Crystal; Space group; Method; Result
palladium silicide; R3̄m, No. 166; DFT-r2SCAN; "out-of-plane (c-axis) ρλ product 14.12 10⁻¹⁶ Ω m²; E − E(P6̄2m) 87.31 meV/atom"
Hf2ZrC2N; I4mm; DFT-r2SCAN; out-of-plane (c-axis) ρλ product 14.90 10⁻¹⁶ Ω m²
ZnNiBa; P6₃/mmc, No. 194; DFT-r2SCAN; out-of-plane (c-axis) ρλ product 21.65 10⁻¹⁶ Ω m²
PdRhAs; P4/nmm, No. 129; DFT-r2SCAN; out-of-plane (c-axis) ρλ product 45.62 10⁻¹⁶ Ω m²